First-principles data

PET-MAD-S 1.6 (machine-learned potential) run on MgBeH2F2 in C2 (remark: doubtful: the cell and its end members may not have kept one structure) finished: excess enthalpy over a mechanical mixture of I212121 BeHF and I212121 MgHF = -15.36 meV atom⁻¹